ScOBr (space group Pmmn, No. 59) by optB86b-vdW => cell volume V 121.6 Å³, number of atoms in the cell 6
Hg₂Ge₂Sb₃As (space group C2, No. 5) by N12 => cell volume V 476.8 Å³, number of formula units Z 2, volume per atom 29.80 Å³
La₆PtSe₅ (space group C2/m, No. 12) by r²SCAN => cell volume V 687.3 Å³, number of formula units Z 2, volume per atom 28.64 Å³
delta-Er₂S₃ (space group P2₁/m, No. 11) by r²SCAN => cell volume V (Z = 6) 691.8 Å³
BaHgZn3Te5 (space group P213) by r²SCAN+rVV10 => cell volume V (40 atoms) 1244 Å³
CoRuAs₄ (space group P2/m, No. 10) by r²SCAN => cell volume V 96.54 Å³, number of atoms in the cell 6
Al₄N₃P (space group Pmm2, No. 25) by PET-MAD-S 1.6 (machine-learned potential) => cell volume V 99.17 Å³, number of formula units Z 1, volume per atom 12.40 Å³
OsAl₂ (space group I4/mmm, No. 139) by RPBE => cell volume V (Z = 2) 85.86 Å³